Computed values

| compound | space group | theory | result |
|---|---|---|---|
| tetragonal Nb$_5$TaSi$_4$ | P4/m | r²SCAN+D3(BJ) | volume of the unit cell 155.9 Å³; number of formula units Z 1 |
| monoclinic Fe$_2$YO$_4$ | C2/m | r²SCAN+U | volume of the unit cell 353.6 Å³; number of atoms in the cell 28 |